First-principles data

Q: What does DFT (PBEsol) give for Li2Mo3Ir15 [C2/m]?
A: The total spin moment is 0.00 μB/formula unit.

Task: estimate the DFT (r2SCAN) result for La3PdIn5 [P-62m].
Answer: total spin moment 0.00 μB/formula unit